Calculated properties

Sc2Rh4CdAl (P4/mmm) by DFT-r2SCAN → calculated density 8.568 g cm⁻³, avg. NN distance r_NN 2.697 Å, unit-cell edge length a 4.426 Å, lattice parameter c 6.340 Å, average nearest-neighbor distance at the 14-coordinate Cd site 2.933 Å
lanthanum niobium hafnium bismuth oxide glass (La0.5Nb0.19Hf0.17Bi0.14O1.775) by r2SCAN+rVV10 (remark: a learned potential made the glass) → mass density (ρ) 6.82 g cm⁻³
Si31.8Mg7.9O38N22.3 glass by a learned potential → mass density (ρ) 2.676 g cm⁻³, number of atoms per unit volume 80.374 atoms/nm³, mean cationic coordination number 4.139
MnPd2 (P-3m1) by DFT-r2SCAN → calculated density 9.94 g cm⁻³, ΔE vs. competing phases 121 meV atom⁻¹, cohesive energy 4.14 eV atom⁻¹, density of states at the Fermi level 0.40 per eV per atom
Ti2Nb4SnTe (Pmmm) by r2SCAN+rVV10 → calculated density 8.20 g cm⁻³, ΔE vs. competing phases 77 meV atom⁻¹, cohesive energy 5.67 eV atom⁻¹, density of states at the Fermi level 1.03 per eV per atom
ZrZnTe3 (Pm, monoclinic) by r2SCAN+rVV10 → calculated density 6.06 g cm⁻³, ΔE vs. competing phases 24 meV atom⁻¹, cohesive energy 3.86 eV atom⁻¹, density of states at the Fermi level 0.09 per eV per atom
Cd2Sb4SiBr8 (P3m1, trigonal) by r2SCAN+rVV10 → calculated density 4.61 g cm⁻³, ΔE vs. competing phases 34 meV atom⁻¹, cohesive energy 2.72 eV atom⁻¹
Co4CrZr (F-43m, cubic) by DFT-r2SCAN → calculated density 7.97 g cm⁻³
ZnPbSe2 (Pmc21, orthorhombic) by DFT-HSE06 → calculated density 5.875 g cm⁻³, avg. NN distance r_NN 2.562 Å, unit-cell edge length a 4.109 Å, lattice parameter b 9.070 Å, lattice parameter c 6.530 Å, average nearest-neighbor distance at the 4-coordinate Zn site 2.482 Å
K2RbI2 (P4/nmm, tetragonal) by rev-vdW-DF2 → calculated density 2.61 g cm⁻³, ΔE vs. competing phases 34 meV atom⁻¹, density of states at the Fermi level 0.22 per eV per atom
Pd3Cs2Se4 (Fmmm, orthorhombic) by DFT-r2SCAN → calculated density 5.619 g cm⁻³, avg. NN distance r_NN 2.760 Å, unit-cell edge length a 6.553 Å, lattice parameter b 11.16 Å, lattice parameter c 14.56 Å, mean bond length at the Pd site for 4-fold coordination 2.475 Å
TiTe5 (Cmcm, orthorhombic) by optB86b-vdW → calculated density 6.04 g cm⁻³, ΔE vs. competing phases 6 meV atom⁻¹, density of states at the Fermi level 0.21 per eV per atom
Tb2Cu2Cd (Cmmm) by DFT-r2SCAN → calculated density 8.73 g cm⁻³, ΔE vs. competing phases -19 meV atom⁻¹, density of states at the Fermi level 0.68 per eV per atom
ScIrSbTe5 (C2/m) by r2SCAN+rVV10 → calculated density 7.25 g cm⁻³, ΔE vs. competing phases 85 meV atom⁻¹, cohesive energy 3.94 eV atom⁻¹, density of states at the Fermi level 0.39 per eV per atom
RhCdBr6 (R-3, rhombohedral) by DFT-r2SCAN → calculated density 5.368 g cm⁻³, avg. NN distance r_NN 2.525 Å, unit-cell edge length a 6.517 Å, lattice parameter c 17.53 Å, mean first-shell distance at the Br site 2.485 Å
Mo7N24 (Im-3m, cubic) by DFT-r2SCAN → calculated density 3.04 g cm⁻³, ΔE vs. competing phases 256 meV atom⁻¹, cohesive energy 5.03 eV atom⁻¹, density of states at the Fermi level 0.02 per eV per atom
GaHf3C2 (P63/mmc, hexagonal) by DFT-PBEsol → calculated density 11.82 g cm⁻³, ΔE vs. competing phases -13 meV atom⁻¹, density of states at the Fermi level 0.23 per eV per atom
CuCe2FrSe4 (Cmcm, orthorhombic) by r2SCAN+rVV10 → calculated density 6.17 g cm⁻³, formation energy with SOC -1.739 eV atom⁻¹
GaScYSbO7 (Ima2, orthorhombic) by DFT-r2SCAN → calculated density 5.70 g cm⁻³, ΔE vs. competing phases 36 meV atom⁻¹, cohesive energy 5.79 eV atom⁻¹
VSnMnO6 (Pbcn, orthorhombic) by r2SCAN+U+rVV10 → calculated density 5.59 g cm⁻³, ΔE vs. competing phases 29 meV atom⁻¹
Ni27MgSi26 (Pm-3m, cubic) by DFT-r2SCAN → calculated density 6.54 g cm⁻³, ΔE vs. competing phases 215 meV atom⁻¹, cohesive energy 4.87 eV atom⁻¹, density of states at the Fermi level 0.22 per eV per atom
glassy W-Ca (22 at.% Ca, balance W) by DFT-r2SCAN (remark: a learned potential made the glass; the alloy has partly unmixed) → mass density (ρ) 11.5 g cm⁻³
Ag2Na2Cl3Br (P4/mmm, tetragonal) by DFT-r2SCAN → calculated density 4.135 g cm⁻³, avg. NN distance r_NN 2.792 Å, unit-cell edge length a 5.676 Å, lattice parameter c 5.584 Å, mean bond length at the Na site for 6-fold coordination 2.823 Å, mean bond length at the Ag site for 6-fold coordination 2.823 Å
Ca2Rh3P (P4132) by DFT-r2SCAN → calculated density 6.99 g cm⁻³, ΔE vs. competing phases 4 meV atom⁻¹, cohesive energy 4.78 eV atom⁻¹, density of states at the Fermi level 0.32 per eV per atom